Sn₃CuSc₃ (#12)
functional: r²SCAN
volume of the unit cell (28 atoms): 609.0 Å³
volume per atom: 21.75 Å³

Y4CuZn2Ga (R-3m)
functional: r²SCAN
volume of the unit cell (hexagonal axes, 24 atoms): 533.7 Å³
volume per atom: 22.24 Å³

Zn₃PbSSe₃ (#156)
functional: PBEsol
volume of the unit cell: 196.6 Å³
number of atoms in the cell: 8

PuPbCsI₆ (#149)
functional: r2SCAN+U
volume of the unit cell (Z = 1): 493.2 Å³
volume per atom: 54.80 Å³

ZnAgLaAs₂ (#156)
functional: HSE06
volume of the unit cell: 114.5 Å³
number of atoms in the cell: 5

Bi8Se3 (R-3m)
functional: r2SCAN+rVV10
volume of the unit cell (hexagonal axes, 33 atoms): 1068 Å³

Rh₂CoFe₃ (#164)
functional: r2SCAN+rVV10
volume of the unit cell: 76.14 Å³
number of atoms in the cell: 6

cesium chromium trichloride (CsCrCl₃) (#194)
functional: CHGNet 0.3.0 (machine-learned potential)
volume of the unit cell (10 atoms): 290.9 Å³

AgPd₃Sc₂ (#99)
functional: rMS-RPBEl
volume of the unit cell: 104.6 Å³
number of formula units Z: 1

NiMg₁₅O₁₆ (#123)
functional: r2SCAN+U
volume of the unit cell: 297.0 Å³
number of formula units Z: 1

Al₃Cu₂Pt (#123)
functional: r²SCAN
volume of the unit cell (Z = 1): 81.03 Å³
volume per atom: 13.51 Å³

cubic perovskite TaSrO₃ (#221)
functional: r²SCAN
volume of the unit cell: 65.83 Å³
number of formula units Z: 1
volume per atom: 13.17 Å³

Sn₂WO₆ (#136)
functional: PBEsol
volume of the unit cell (Z = 2): 223.7 Å³

Tl₃Ce (#221)
functional: r²SCAN
volume of the unit cell: 112.5 Å³
number of atoms in the cell: 4

Nd3B2N3 (Cmmm)
functional: r²SCAN
volume of the unit cell: 229.4 Å³
number of formula units Z: 2

Sn₃PdAu₃ (#148)
functional: HSE06
volume of the unit cell (hexagonal axes, 42 atoms): 955.3 Å³

Ni₆NbGe (#187)
functional: r²SCAN
volume of the unit cell (8 atoms): 92.34 Å³

Ti4Ni4In2BiSb (I-4)
functional: PET-OMat-S+D3(BJ) (machine-learned potential)
volume of the unit cell (Z = 2): 411.4 Å³
volume per atom: 17.14 Å³

In₃AlS₄ (#221)
functional: LDA
volume of the unit cell: 162.1 Å³
number of formula units Z: 1
volume per atom: 20.27 Å³

MoOSe (#198)
functional: PET-OMAD-S (machine-learned potential)
volume of the unit cell (12 atoms): 171.2 Å³

Ta₃Mg₄Ca₂N₉ (#1)
functional: r²SCAN
volume of the unit cell: 207.0 Å³
number of atoms in the cell: 18

scandium phosphate (ScPO₄) (#13)
functional: PBEsol
volume of the unit cell: 111.3 Å³
number of atoms in the cell: 12

cadmium antimonide (CdSb) (#186)
functional: PBE
volume of the unit cell (Z = 2): 132.5 Å³

AlV (P-6m2)
functional: PBEsol
volume of the unit cell (2 atoms): 28.25 Å³